Simulation summary

Q: What does r2SCAN+rVV10 give for NaBiS2 (R-3m, No. 166)?
A: The net magnetic moment μ is 0.00 Bohr magnetons per atom.

Q: What does r2SCAN give for HfNbIr2Si2 (P21/m, No. 11)?
A: The net magnetic moment μ is 0.00 Bohr magnetons per atom.